r²SCAN predicts that Al2Se2S in Imm2, No. 44 has a magnetic moment of 0.00 μB per formula unit.